RhCuAl2 (P4/mmm) by LDA => volume of the conventional unit cell (Z = 1) 51.05 Å³, volume per atom 12.76 Å³
Zn₅Cu₄Mn (P4/mmm, tetragonal) by PET-OMat-S (machine-learned potential) => volume of the conventional unit cell 130.3 Å³, number of formula units Z 1, volume per atom 13.03 Å³